Calculated properties

r2SCAN+rVV10 with HSE06 band edges run on film of Ca2Si(001) [Pnma] on Al2O3(01-12) [R-3c] finished: valence band step from the substrate to the film = 5.09 eV, conduction band step from the substrate to the film = -2.43 eV
hybrid DFT (HSE06) run on Zn2GeSiN4 (P21), Al on Si's site (remark: further charges may be stable) finished: acceptor ionization energy (0/−) = 0.54 eV, (0/−) charge transition level below the CBM = 3.62 eV
DFT (r2SCAN) run on GaHf3N2 (P63/mmc) finished: majority-minus-minority spin polarisation of the current = 0.00 %, minimum plasma frequency over all directions = 2.78 eV, ω_p (maximum over directions) = 3.28 eV, ρ × λ = 20.2 10⁻¹⁶ Ω m², best-axis resistivity scaling figure of merit ρ_0 × λ = 17.9 10⁻¹⁶ Ω m², resistivity times electron mean free path along the axis where the product is largest = 27.2 10⁻¹⁶ Ω m²
HSE06 + SOC run on RuGa3 (P42/mnm, no. 136), CB electrons finished: highest power factor normalised by the relaxation time at 300 K = 8.2 ×10¹⁰ W/(m K² s), highest power factor normalised by the relaxation time at 600 K = 22 ×10¹⁰ W/(m K² s), highest power factor normalised by the relaxation time at 900 K = 33 ×10¹⁰ W/(m K² s)
r2SCAN+rVV10 run on Na2ZnHf2Se6 (C2/m, no. 12) finished: electron mass 6° off the a-axis = 0.45 mₑ, effective mass of electrons along the crystallographic b axis = 0.52 mₑ, electron mass 6° off the ab-plane normal = 4.5 mₑ
DFT (r2SCAN) run on LiSr2Zn (Amm2, no. 38), (013) facet finished: specific surface energy = 0.44 J m-2
r2SCAN with HSE06 band edges run on Y4Ga2O9 (P21/c, no. 14), substitutional Cr on the Ga site, crystallographic site 4e at (0.45, 0.17, 0.12), synthesis conditions most favoring the defect finished: defect formation energy at the valence band maximum (q = +3) = -5.00 eV, defect formation energy at the valence band maximum (q = +2) = -3.90 eV, defect formation energy at the valence band maximum (q = +1) = -2.13 eV, defect formation energy at the valence band maximum (q = 0) = 1.37 eV, defect formation energy at the valence band maximum (q = -1) = 5.66 eV, defect formation energy at the valence band maximum (q = -2) = 9.96 eV
DFT (r2SCAN) run on Ca2Pd2Ag (Immm) finished: theoretical bandgap = 0.00 eV